Compound; Space group; System; Theory; r2SCAN Boltzmann-transport lattice thermal conductivity κ_lat at 300 K, averaged over x, y and z, with the mass of one element artificially changed [W/(m K)]; Phonon thermal conductivity κph in the highest-κ direction at 300 K, from the Boltzmann equation with r2SCAN and a modified mass for one element [W/(m K)]; Lowest directional κL at 300 K (r2SCAN, phonon BTE, mass of one element altered) [W/(m K)]; Ratio of maximum to minimum directional lattice thermal conductivity at 300 K from the Boltzmann transport equation with r2SCAN and an altered atomic mass for one element; r2SCAN BTE isotope-pure κph at T = 300 K, averaged over directions, with one element assigned a different mass [W/(m K)]; Mean relative phonon linewidth at 300 K (BTE, r2SCAN, one element's mass changed) [%]
α-NaFeO2-type SrHfN₂; R3̄m; temperature: 300, mass of: Hf, mass: 91.2; Boltzmann equation in r²SCAN, with Hf's mass set to 91.2; 7.94; 8.26; 7.30; 1.13; 7.97; 4.03
RhBO3; P63/m; temperature: 300, mass of: Rh, mass: 27.0; Boltzmann equation in r²SCAN, with Rh's mass set to 27; 49.37; 64.62; 41.74; 1.55; 49.67; 0.80
Cd₄Ta₂O₉; P3̄c1; temperature: 300, mass of: Cd, mass: 65.4; Boltzmann equation in r²SCAN, with Cd's mass set to 65.4; 3.93; 4.14; 3.83; 1.08; 3.98; 3.27